Computed values

an optimally tuned hybrid (PBE-based, with a spin-orbit correction) run on K2CuTaSe4 (Fddd, #70) finished: calculated Eg^dir − Eg (optimally tuned hybrid) = 0.10 eV
an optimally tuned hybrid (PBE-based) run on Mg2TiSiO6 (R-3, #148) finished: calculated Eg^dir − Eg (optimally tuned hybrid) = 0.06 eV, tuned short-range exact-exchange admixture = 26.1 %, Wannier spread Ω of the orbital used for tuning = 1.00 Å²
an optimally tuned hybrid (PBE-based) run on Mg3PN (Imma, #74) finished: calculated Eg^dir − Eg (optimally tuned hybrid) = 0.00 eV, tuned short-range exact-exchange admixture = 24.9 %, Wannier spread Ω of the orbital used for tuning = 3.03 Å²
an optimally tuned hybrid (PBE-based, with a spin-orbit correction) run on RbCu2I3 (Cmcm) finished: calculated Eg^dir − Eg (optimally tuned hybrid) = 0.00 eV
an optimally tuned hybrid (PBE-based, with a spin-orbit correction) run on Rb2NaTlBr6 (Fm-3m, #225) finished: calculated Eg^dir − Eg (optimally tuned hybrid) = 0.00 eV
an optimally tuned hybrid (PBE-based, with a spin-orbit correction) run on CsRbBr2 (Fm-3m, #225) finished: calculated Eg^dir − Eg (optimally tuned hybrid) = 0.00 eV
an optimally tuned hybrid (PBE-based, with a spin-orbit correction) run on CsSb2Se4 (P-1) finished: calculated Eg^dir − Eg (optimally tuned hybrid) = 0.37 eV
an optimally tuned hybrid (PBE-based) run on Na2SiN2 (Ibam, #72) finished: calculated Eg^dir − Eg (optimally tuned hybrid) = 0.34 eV, tuned short-range exact-exchange admixture = 27.4 %, Wannier spread Ω of the orbital used for tuning = 1.42 Å²
an optimally tuned hybrid (PBE-based, with a spin-orbit correction) run on Tl4HgI2Br4 (P4/mnc, #128) finished: calculated Eg^dir − Eg (optimally tuned hybrid) = 0.00 eV
an optimally tuned hybrid (PBE-based, with a spin-orbit correction) run on Rb3LaBr6 (R3) finished: calculated Eg^dir − Eg (optimally tuned hybrid) = 0.00 eV
an optimally tuned hybrid (PBE-based) run on NaScSi2O6 (C2/c) finished: calculated Eg^dir − Eg (optimally tuned hybrid) = 0.04 eV, tuned short-range exact-exchange admixture = 35.0 %, Wannier spread Ω of the orbital used for tuning = 0.92 Å²
an optimally tuned hybrid (PBE-based, with a spin-orbit correction) run on tetragonal TlInSe2 finished: calculated Eg^dir − Eg (optimally tuned hybrid) = 0.00 eV
an optimally tuned hybrid (PBE-based, with a spin-orbit correction) run on NaYCr2O8 (I-4m2, #119) finished: calculated Eg^dir − Eg (optimally tuned hybrid) = 0.00 eV
an optimally tuned hybrid (PBE-based, with a spin-orbit correction) run on Ag4I3Br (Pm-3m, #221) finished: calculated Eg^dir − Eg (optimally tuned hybrid) = 1.54 eV
an optimally tuned hybrid (PBE-based, with a spin-orbit correction) run on LiSrGaN2 (P21/c, #14) finished: calculated Eg^dir − Eg (optimally tuned hybrid) = 0.00 eV
an optimally tuned hybrid (PBE-based, with a spin-orbit correction) run on RbKNb2O6 (Cm, #8) finished: calculated Eg^dir − Eg (optimally tuned hybrid) = 0.09 eV